Simulation summary

Formula & Symmetry & Case & Functional & Result \\
\hline
HfTaN2 & P-6m2 & (11-20) surface, 4.5 Å thin film & PBE & DOS within ~0.2 eV of EF 0.697 states/eV per atom \\
Rb3VCl6 & R-3m & - & r²SCAN+U & mass density 2.58 g cm⁻³ \\